DFT results

## SrBeSbH [#156]
PET-MAD-S 1.6 (machine-learned potential) results
elastic stiffness coefficient c44: 36.30 GPa
isotropic Poisson ratio (VRH): 0.196
longitudinal wave velocity of the polycrystalline aggregate: 4.515 km/s
aggregate shear-wave velocity VS: 2.776 km/s
Debye temperature from elastic constants: 340.9 K

## monoclinic ZrO2, Ga_{Zr}–F_{i} complex
HSE06 results
remark: Ga_Zr–F_i(+1) can rearrange into a lower defect; a lower state of Ga_Zr–F_i(+1) may be missing; shallow levels aren't counted
most positive stable net charge: 1 e

## Ti2ZnPb [#123], keeping the Ti2ZnGa lattice
HSE06 results
lowest Γ-point phonon frequency excluding acoustic modes (imaginary reported as negative): 164.6 cm⁻¹

## Na2SnBr5 [#63]
r2SCAN+rVV10 results
daylight transmittance of a 10 nm film: 88 %
spectral width of the hyperbolic regime: 0.56 eV
mean imaginary dielectric constant ε₂ due to interband transitions at wavelengths of 800 to 2500 nm: 0.14

## amorphous silicon aluminum magnesium oxide (Si0.84Al0.1Mg0.06O1.89)
r2SCAN+rVV10 results
remark: a learned potential made the glass; this method failed its lab check; its conductivities tend to be low
kAF (T = 100 K): 0.473 W/m-K
kAF (T = 150 K): 0.660 W/m-K
kAF (T = 200 K): 0.789 W/m-K
kAF (T = 250 K): 0.883 W/m-K
kAF (T = 400 K): 1.05 W/m-K
kAF (T = 500 K): 1.11 W/m-K

## Hf2TaMoS4Se4 [#12]
r2SCAN+rVV10 results
remark: not the ground state
net magnetic moment μ: 0.23 μB/atom

## MgIrZn2O6 [R3], at 15 GPa
r²SCAN results
density of states within about 0.2 eV of the Fermi energy: 0.586 states/eV per atom

## Li4FeSbTe2O12 [#1]
r2SCAN+U results
highest spin moment in any atom-centred sphere: 3.98 μ_B

## Cu2SnSb [#38]
PET-OMat-S (machine-learned potential) results
atomic volume: 18.8 Å^3/atom

## Na2TeI6 [R-3]
r2SCAN+rVV10 results
E_hull: 0.0 meV per atom
energy of cohesion: 2.23 eV atom⁻¹
density: 4.52 g/cm3
formation energy with SOC: -0.719 eV atom⁻¹

## MgIr3(SO4)6 [#146]
r²SCAN results
DOS(EF): 0.26 per eV per atom

## SrGeOSe2 [#19], n-type carriers
r2SCAN + SOC results
maximum PF/τ at 300 K with a Seebeck coefficient of at least 100 μV/K in magnitude: 2.3 ×10¹⁰ W/(m K² s)
maximum PF/τ at 600 K with a Seebeck coefficient of at least 100 μV/K in magnitude: 5.9 ×10¹⁰ W/(m K² s)